Calculations on conduction electrons in ordered W₀.₇₅Mo₀.₂₅Te₂ in P-6m2 with r²SCAN with spin–orbit coupling (remark: The undoped crystal's own electrons and holes change the coefficient by 10 μV/K or more up to 10¹⁸ per cm³ at 600 K and up to 10¹⁹ at 900 K, and the second set's often at heavier doping and lower temperature too. Those values hang on the gap, and on giving electrons and holes the same relaxation time. r2SCAN usually makes a gap too narrow) yield a Seebeck coefficient at 900 K (doping 1e+18 per cm³) of -110 μV/K, a Seebeck coefficient at 900 K (doping 1e+19 per cm³) of -452 μV/K, a Seebeck coefficient at 900 K (doping 1e+20 per cm³) of -334 μV/K and a Seebeck coefficient at 900 K (doping 1e+21 per cm³) of -154 μV/K. With r2SCAN, we obtain for the Mössbauer hyperfine parameters of 99Ru in Ru₅Nb₂B₂Sb in P4/mbm a mean isomer shift against Ru metal of -0.29 mm/s. With r2SCAN, we obtain for Sn₇In₄Ba₃ in C2/m a states at Fermi level with spin-orbit coupling of 0.37 per eV per atom. Calculations on hole transport in Pt₃Ba₂O₈ in C2/m with HSE06 with spin–orbit coupling yield a Seebeck coefficient at 600 K (doping 1e+18 per cm³) of 690 μV/K, a Seebeck coefficient at 600 K (doping 1e+19 per cm³) of 492 μV/K, a Seebeck coefficient at 600 K (doping 1e+20 per cm³) of 295 μV/K and a Seebeck coefficient at 600 K (doping 1e+21 per cm³) of 112 μV/K. Calculations on PtBa₄P in P2/m ((010) in-plane biaxial strain of +1%) with MACE-MPA-0 (machine-learned potential) yield a lowest optical phonon at the zone centre (negative if imaginary) of 43.73 cm⁻¹. Calculations on Sr2MgPd4In3 in P-4m2 with r2SCAN yield a quadrupole coupling size (Mg) of 5.55 MHz and a highest NQR line (Mg) of 1.66 MHz. Calculations on TaVSi in P-62m with r2SCAN yield a mean Bader basin volume (Ta) of 15.5 Å³, a mean Bader basin volume (V) of 10.9 Å³ and a mean Bader basin volume (Si) of 17.6 Å³. Calculations on a V_{As} center in ordered InAs₀.₂₅P₀.₇₅ in P-43m with r²SCAN+rVV10 with HSE06 band edges (remark: further charges may be stable) yield an emission width at 300 K (hole capture at charge -1) of 0.28 eV. Calculations on SrAgCrTe3 in P21/m with r²SCAN+rVV10 yield a bulk modulus of 42 GPa. Calculations on C₁₇H₁₄N₂O₂ in P-1 with r²SCAN+rVV10 yield an energy above hull of 237 meV/atom, a cohesive energy of 5.19 eV/atom and a density of 1.43 g/cm³. With r2SCAN, we obtain for Pd₂YSi in P6₃/mmc a density of states within about 0.2 eV of the Fermi level of 0.432 states/eV per atom. With r2SCAN, we obtain for ordered ScP₀.₅As₀.₅ in R-3m a lattice constant a of 3.813 Å and a lattice constant c of 18.71 Å. Calculations on chalcopyrite AlCuS₂ in I-42d (uniaxially strained by +1% along [001]) with PBEsol yield a static dielectric constant of 8.8. Experiment gives unstrained AlCuS2 (I-42d) a static permittivity of 7. With r²SCAN+rVV10, we obtain for a trigonal CaCd₂Sb₂ (0001)/rhombohedral RbTbS₂ (0001) stack a work of separation of 0.22 J/m², a shortest distance across of 3.62 Å and an interface dipole of 1.64 eV. With r2SCAN, we obtain for IrLiK₂F₆ in Fm-3m a volume of 13.1 Å³/atom. Calculations on Rh₂Mg₃ in P4/mbm with r2SCAN yield a formation energy of -0.39 eV/atom. With r2SCAN, we obtain for AgY₂Ge₂ in P4/mbm a unscreened plasma energy of free electrons of 3.67 eV, a least unscreened plasma energy over polarisations of 3.31 eV, a lowest plasmon of 14.44 eV, a sunlight absorbed by an opaque piece of 53 %, a daylight through a 10 nm film of 31 % and a width of hyperbolic range of 0.00 eV. With r²SCAN+rVV10, we obtain for GeF₂ in C2/c a hole mass (normal to the ab plane) of 0.68 m_e, a hole mass (along b) of 2.1 m_e and a hole mass (along a) of 11 m_e. With r2SCAN, we obtain for NiCrV₂ in P4/mmm (remark: metallic, and in good metals electrons carry most of the heat) a bulk over shear modulus of 2.14, a longitudinal sound speed of 6.10 km/s, a transverse sound speed of 3.27 km/s, a mean sound speed of 3.66 km/s, a Debye temperature of 471 K and a minimum lattice thermal conductivity of 1.3 W/(m K). Calculations on the (100) surface of Ta3WMo2 in Cmmm (6.9 Å film) with HSE06 (remark: doubtful: it includes the strain energy of another functional's geometry) yield a surface energy of 3.02 J/m2. With HSE06, we obtain for WTaCsO₆ in Imma a theoretical least direct gap of 4.33 eV, a theoretical band gap with spin-orbit coupling of 4.10 eV and a theoretical least direct gap with spin-orbit coupling of 4.25 eV. As measured, WTaCsO6 (defect pyrochlore, Fd-3m) has an optical gap of 3.8 eV (powder, undoped). Calculations on PdRh₂MgB in P4/mmm with r2SCAN yield a field gradient Vzz (Pd) of -4.59 ×10²¹ V/m², a field gradient's asymmetry (Pd) of 0.00, a quadrupole coupling size (Pd) of 73.2 MHz, a highest NQR line (Pd) of 22.0 MHz, a field gradient Vzz (B) of 0.39 ×10²¹ V/m² and a field gradient's asymmetry (B) of 0.00. With r2SCAN, we obtain for Ca6Ge2NF in Fm-3m (remark: has imaginary modes) an electronic permittivity of 13.7, a refractive index of 3.70, a birefringence of 0.000, a reflectance below the gap of 0.330, an electronic polarisability of 42.0 Å³ per formula unit and a highest polar longitudinal frequency of 491 cm-1. With r²SCAN with spin-orbit coupling in second variation, we obtain for TaFe4Si in P63mc an orbital moment of the most magnetic atom in r2SCAN of 0.075 μB. Calculations on the (0001) face of Al₃FeO₆ in R3 with r2SCAN (remark: may be polar) yield a surface energy of 1.58 J/m2. With HSE06 with spin–orbit coupling, we obtain for HfZrSeS5 in Pm a undoped conductivity over relaxation time (best conducting, 900 K) of 0.00047 ×10¹⁸ per Ω m s, a undoped conductivity over relaxation time (second, 900 K) of 0.00021 ×10¹⁸ per Ω m s and a undoped conductivity over relaxation time (third, 900 K) of 1.6e-05 ×10¹⁸ per Ω m s. Calculations on Pm₄N₂S₃ in C2/m with r2SCAN yield an electrons per atom (filled shells, Pm 5d) of 1.7, a band centre from the valence band top (filled shells, Pm 5d) of -2.40 eV, an electrons per atom (filled shells, N 2p) of 4.0, a band centre from the valence band top (filled shells, N 2p) of -1.13 eV, an electrons per atom (filled shells, S 3p) of 4.8 and a band centre from the valence band top (filled shells, S 3p) of -2.39 eV. With r²SCAN+rVV10 shifted to the HSE06 gap, we obtain for C₇H₅O₂Cl in P2₁ a refractive index at long wavelengths of 1.85, an electronic permittivity of 3.41, a refractive index at 589 nm of 1.92, a birefringence at long wavelengths of 0.459, a birefringence at 589 nm of 0.529 and a Abbe number of 14. With HSE06, we obtain for interstitial Ag in BaAgSb in P63/mmc a transition level above valence band (+1/0) of 0.51 eV and a transition level below conduction band (+1/0) of 0.00 eV. With r²SCAN+U, we obtain for VSnCdF₆ in P-31c a distance to the next valence band of its spin of 0.00 eV and a distance to the valence top of the other spin of 2.31 eV. With r²SCAN shifted to the HSE06 gap, we obtain for Ag₂S in Cmcm a refractive index at 589 nm (along a) of 3.28, a refractive index at 589 nm (along b) of 3.13 and a refractive index at 589 nm (along c) of 2.89. Measurements on Ag2S (P21/c) find a refractive index of 3.55 (at 589 nm, only one index listed). Calculations on the (10-17) face of ordered CaSe₀.₅S₀.₅ in R-3m (terminated by a half-occupied layer of Se, with Ca beneath) with r2SCAN yield a filled surface states above valence top of 0.26 eV and a tensile surface stress averaged over directions of 0.3 N/m.